## Co2InAg3Au4 intermetallic (Amm2)
DFT (PBEsol) results
remark: not the ground state
unit cell volume: 320.1 Å³
number of atoms in the cell: 20

## TbFe6Ga6 intermetallic (Immm)
r2SCAN meta-GGA results
unit cell volume (Z = 2): 369.7 Å³

## niobium tungsten oxide (NbWO5) (I4mm)
DFT (PBEsol) results
conventional cell volume: 256.3 Å³
number of formula units Z: 2

## potassium silver actinium telluride (KAg2AcTe4) (I4mm)
r2SCAN+rVV10 results
unit cell volume: 484.5 Å³
number of formula units Z: 2

## yttrium tantalum germanide (YTaGe) (P4/nmm)
GAM results
cell volume V: 126.6 Å³
number of atoms in the cell: 6

## magnesium sulfide (MgS) (P63mc)
DFT-LDA results
unit cell volume: 358.4 Å³
number of atoms in the cell: 16

## SnP2S6 (C2)
HSE06+D3 results
cell volume (18 atoms): 390.1 Å³

## AlGa3P2N2 (Pm)
DFT (PBEsol) results
volume of the unit cell: 121.5 Å³
number of formula units Z: 1

## α-CdSO4
optB86b-vdW results
cell volume V (Z = 2): 147.5 Å³

## CaLaCd2 intermetallic (Fm-3m)
HSE12s+SOC results
unit-cell volume (16 atoms): 477.5 Å³
volume per atom: 29.84 Å³

## zirconium tantalum silicide (ZrTaSi2) (P21/m)
PET-OMat-S (machine-learned potential) results
unit cell volume: 131.6 Å³
number of formula units Z: 2

## copper bromide (CuBr) (Pa-3)
MS2 results
volume of the conventional unit cell (16 atoms): 321.9 Å³
volume per atom: 20.12 Å³

## magnesium tungsten nitride (Mg2WN3) (C2/c)
r2SCAN meta-GGA results
cell volume V: 283.0 Å³
number of atoms in the cell: 24

## Cu6TiWS8 (F-43m)
r2SCAN+rVV10 results
unit cell volume: 1251 Å³
number of atoms in the cell: 64
volume per atom: 19.55 Å³

## Ti3Mn intermetallic (Immm)
DFT (PBEsol) results
unit cell volume (8 atoms): 117.5 Å³

## Pt2Pd2SeS3 (P-4m2)
r2SCAN meta-GGA results
volume of the conventional unit cell: 155.5 Å³
number of formula units Z: 1
volume per atom: 19.44 Å³

## platinum nickel aluminum germanide (Pt2Ni4Al3Ge3) (I4/mmm)
MS-B86bl results
volume of the conventional unit cell (24 atoms): 311.9 Å³
volume per atom: 13.00 Å³

## ordered Ru2Si0.25Ge0.75 (Pm)
r2SCAN meta-GGA results
cell volume (12 atoms): 163.1 Å³

## rhombohedral Sb2Se3
r2SCAN+D3(BJ) results
unit cell volume (hexagonal axes, 15 atoms): 405.1 Å³
volume per atom: 27.00 Å³

## molybdenum niobium sulfide (MoNbS4) (P-6m2)
DFT-LDA results
cell volume V (6 atoms): 105.0 Å³

## CrGeF6 (R-3)
MACE-MPA-0 (machine-learned potential) results
conventional cell volume (hexagonal axes): 359.6 Å³
number of formula units Z: 3

## TiAl intermetallic (Pnma)
HSE06 hybrid DFT results
cell volume: 127.4 Å³
number of atoms in the cell: 8

## PbSi2Ge3 (I-4m2)
r2SCAN meta-GGA results
cell volume V (12 atoms): 291.9 Å³

## beta-Hf
MS-B86bl results
cell volume: 43.26 Å³
number of atoms in the cell: 2
volume per atom: 21.63 Å³